DFT results

When monolayer BiOI on Ta(100) is calculated with r2SCAN+rVV10 (remark: the sheet didn't stay whole), the work of adhesion W_adh for rigid separation is 1.635 J m-2, the monolayer–substrate separation is 2.568 Å, the contact work function is 3.862 eV and the VL shift on addition of the two-dimensional layer is 0.737 eV.

When the calcium indium phosphide Ca3In2P4 (space group Pnnm) (for T = 600 K) is calculated with r2SCAN, the median free path ℓ of the phonons that carry heat is 12 nm, the median vg (heat carriers) is 2.8 km/s and the median τph (heat carriers) is 3.8 ps.

We ran PBEsol on ordered BaZn0.5Hg0.5O2 (space group P2/m) and found that its Hill shear modulus is 12.22 GPa, its VRH-averaged elastic modulus E is 34.07 GPa, its ν (Hill average) is 0.394, its longitudinal sound velocity vl (polycrystalline) is 3.544 km/s and its polycrystalline shear wave velocity is 1.483 km/s.

When the (111) surface of AlSb2Te (space group P4/mmm) is calculated with r2SCAN+rVV10 (remark: perhaps lowered by a distortion), the surface energy per unit area is 0.4 J m-2.

We ran r2SCAN on the sodium erbium plutonium oxide Na2ErPuO6 (space group R-3) and found that its electron DOS effective mass is 9.9 mₑ, its NC (300 K) is 7.8e+20 cm^-3, its energy separation to the next conduction band of the same spin is 0.00 eV, its hole mass is 3.2 mₑ, its mh* (DOS) is 9.4 mₑ and its NV (300 K) is 7.3e+20 cm^-3.

When a Pb atom occupying a Sb lattice site (Pb_Sb) in LaYSbTe (space group R3m) (on 1 of 7 sublattice sites) is calculated with LDA (remark: doubtful: it includes the strain energy of another functional's geometry), the ΔE_sub is 1.1 eV.

We ran r2SCAN+rVV10 on MnAs2S4 (space group C2/m) and found that its calculated volume deformation potential of the minimum direct band gap is -2.83 eV, its normalized volume derivative of the magnetic moment, (V/M)(dM/dV) is 0.08 and its bulk modulus of elasticity is 23.2 GPa.

We ran r2SCAN on the platinum tin silicide Pt5SnSi (space group P4/mmm) and found that its bulk modulus B0 is 224 GPa.

When electrons in strontium lead oxide Sr2PbO4 (space group Pbam) is calculated with HSE06+SOC, the thermoelectric power at 600 K and a carrier density of 1e+18 cm⁻³ is -468 μV K⁻¹, the thermoelectric power at 600 K and a carrier density of 1e+19 cm⁻³ is -273 μV K⁻¹ and the thermoelectric power at 600 K and a carrier density of 1e+20 cm⁻³ is -107 μV K⁻¹.

When F on O's site in Y4Zr3O12 (space group P-1) (site 2i at 0.31 0.07 0.94) is calculated with r2SCAN with HSE06 band edges, the zero-phonon transition energy for hole capture by the q = 0 defect is 4.97 eV, the dFC (hole capture, initial charge state 0) is 1.01 eV, the avg. phonon energy (h⁺ capture at q = 0) is 64 meV, the lower bound on the Huang–Rhys factor S for hole capture in charge state 0 is 15.7, the classical barrier height Eb for nonradiative h⁺ capture at q = 0 is 3.90 eV and the free-to-bound emission peak (radiative hole capture, initial q = 0) is 3.97 eV.

When Rb2CrTiS4 (space group Fddd) is calculated with r2SCAN+rVV10, the calculated min. direct gap is 0.38 eV.

We ran r2SCAN+rVV10 on TeO2 (space group C2/c) and found that its energy offset between the first and second valence bands is 1.23 eV.

When holes in fergusonite HoNbO4 is calculated with HSE06, the peak thermoelectric power factor per relaxation time at 300 K is 9.7 ×10¹⁰ W/(m K² s), the peak thermoelectric power factor per relaxation time at 600 K is 25 ×10¹⁰ W/(m K² s) and the peak thermoelectric power factor per relaxation time at 900 K is 34 ×10¹⁰ W/(m K² s).

We ran Meep, on r2SCAN+rVV10 with the gap of HSE06 on Zn3ZrSb8O17 (space group P1) and found that its 193 nm extinction ratio as a wire-grid polarizer is 41.3 dB and its wire-grid transmittance T at λ = 193 nm is 28 %.

We ran r2SCAN+U on BaMn3(PO4)3 (space group Imma) and found that its ∂Eg/∂p is 12.4 meV/GPa, its calculated bandgap volume deformation potential αV is -1.28 eV, its calculated volume deformation potential of the minimum direct band gap is -1.28 eV, its normalized volume derivative of the magnetic moment, (V/M)(dM/dV) is 0.09 and its bulk modulus of elasticity is 103 GPa.

We ran r2SCAN on Gd3CCl3 (space group I4_132) and found that its free-carrier plasma energy without interband screening is 1.52 eV, its position of the lowest plasmon resonance is 12.95 eV, its opaque-surface solar absorptance α_sol is 68 %, its VLT (10 nm film) is 68 % and its mean imaginary dielectric constant ε₂ due to interband transitions at wavelengths of 800 to 2500 nm is 13.